Computed values

compound  space group  functional  result
P-3m1 Ge2Sb2Te5(0001) on F-43m VFeSb(110)  -  r2SCAN+rVV10  work of separation 1.18 J/m²; shortest distance across 2.47 Å; interface dipole 0.269 eV
tetragonal ytterbium(II) borohydride  P42/m  r2SCAN with spin–orbit coupling  valence spin splitting 0.00 meV; valence spin splitting coefficient α 0.00 eV Å; conduction spin splitting 0.00 meV; conduction spin splitting coefficient α 0.00 eV Å